tetragonal FeTiMoO6 in P42nm, no. 102 / r²SCAN+U shifted to the HSE06 gap / no(589 nm): 3.25 / index of refraction for c-polarized light (589 nm): 2.47
K2AgPbBr5 in Cmc21 / r²SCAN+rVV10 / energy above the convex hull: 7 meV per atom / cohesive energy of the solid: 3.06 eV atom⁻¹ / density ρ: 4.63 g/cm^3 / E_form (SOC): -1.298 eV atom⁻¹
orthorhombic Pt3In2Si in Cmcm, no. 63 / r²SCAN / lightness in the CIE L*a*b* color space: 79 / a* value: -2 / CIELAB yellow-blue coordinate b*: 4 / chroma C*: 5
Sc8P3NS4 in R-3m / r²SCAN / unscreened Drude plasma energy: 3.78 eV / smallest eigenvalue of the unscreened plasma frequency tensor: 3.38 eV / position of the lowest plasmon resonance: 18.57 eV / solar absorptance of an opaque sample: 57 % / visible light transmittance of a 10 nm film: 60 % / spectral width of the hyperbolic regime: 0.00 eV